Calculated properties

According to GFN1-xTB (tight binding), ordered Zr0.25Ti0.75Se2 (P-3m1) (remark: doubtful: it relaxed to a cell whose proportions differ from the given one's by over 8%) has a volume of the conventional unit cell of 244.6 Å³, a number of atoms in the cell of 12 and a volume per atom of 20.38 Å³.
At the PET-OMAD-S (machine-learned potential) level, LiMgSeCl (R3m) shows a volume of the conventional unit cell (hexagonal axes, Z = 3) of 287.4 Å³ and a volume per atom of 23.95 Å³.
According to r²SCAN, Sc3RhO6 (Ia-3) has a volume of the conventional unit cell of 929.6 Å³ and a number of atoms in the cell of 80.
According to GFN1-xTB (tight binding), SiC (P3m1) has a volume of the conventional unit cell (10 atoms) of 112.9 Å³.
According to r²SCAN, WMo2 (Fmmm) has a volume of the conventional unit cell of 188.9 Å³ and a number of formula units Z of 4.
At the rVV10 level, Zr2TiS3H3Cl3 (Cm) shows a volume of the conventional unit cell (24 atoms) of 397.8 Å³.
According to r²SCAN, cristobalite-type BAsO4 has a volume of the conventional unit cell of 137.9 Å³, a number of formula units Z of 2 and a volume per atom of 11.49 Å³.
According to r²SCAN, BaAu3Bi3 (P63/m) has a volume of the conventional unit cell of 401.0 Å³, a number of atoms in the cell of 14 and a volume per atom of 28.64 Å³.
At the r²SCAN level, ZrFeSn2 (P-4m2) shows a volume of the conventional unit cell of 486.2 Å³ and a number of formula units Z of 6.
According to AM05, LiInSeTe (I212121) has a volume of the conventional unit cell of 478.7 Å³, a number of atoms in the cell of 16 and a volume per atom of 29.92 Å³.
According to GGA-PBE, CaSnHf2O6 (Amm2) has a volume of the conventional unit cell of 276.2 Å³ and a number of formula units Z of 2.
At the SevenNet-l3i5 (machine-learned potential) level, ordered Zr0.5Ti0.5Si2 (Amm2) shows a volume of the conventional unit cell of 186.3 Å³, a number of atoms in the cell of 12 and a volume per atom of 15.52 Å³.
At the r²SCAN level, Ta3Fe8Al (P3m1) shows a volume of the conventional unit cell (12 atoms) of 158.3 Å³.
According to r²SCAN, InTaN (Cmc21) has a volume of the conventional unit cell of 2507 Å³ and a number of atoms in the cell of 156.
At the r²SCAN level, Hf3Rh2Pd (Cmmm) shows a volume of the conventional unit cell (12 atoms) of 210.2 Å³.
At the optB88-vdW level, CoAlF6 (R-3) shows a volume of the conventional unit cell (hexagonal axes) of 263.2 Å³ and a number of atoms in the cell of 24.
According to r²SCAN, ZnO (P3m1) has a volume of the conventional unit cell of 118.8 Å³ and a number of atoms in the cell of 10.
At the rev-vdW-DF2 level, SrRhSi3 (I4mm) shows a volume of the conventional unit cell (10 atoms) of 181.9 Å³.
At the GGA-PBE level, PbSi5N8 (Pm) shows a volume of the conventional unit cell (14 atoms) of 162.9 Å³.
According to SOGGA11, Hf2C (P-31m) has a volume of the conventional unit cell of 150.0 Å³ and a number of formula units Z of 3.
At the r²SCAN level, Na2Sr4(O2)5 (P-1) shows a volume of the conventional unit cell (Z = 1) of 225.6 Å³.
According to GGA-PBEsol, NiCu (Pm-3m) has a volume of the conventional unit cell of 21.65 Å³, a number of atoms in the cell of 2 and a volume per atom of 10.83 Å³.
According to r²SCAN, TbNiAl2 (Cmcm) has a volume of the conventional unit cell of 284.5 Å³ and a number of formula units Z of 4.
At the SevenNet-0+D3(BJ) (machine-learned potential) level, CdS (R3m) shows a volume of the conventional unit cell (hexagonal axes, Z = 18) of 910.2 Å³.